Calculated properties

| formula | symmetry | theory | magnetic moment per formula unit [μB] |
|---|---|---|---|
| Ni2VO2(BO3) | P21212 | r²SCAN+U | 0.00 |
| Mn2Al3 | I4/mmm | r²SCAN+rVV10 | 0.00 |
| Na2Mo3F20 | P-3 | r²SCAN+U+rVV10 | 0.00 |
| ZrB3 | C2/m | r2SCAN | 0.00 |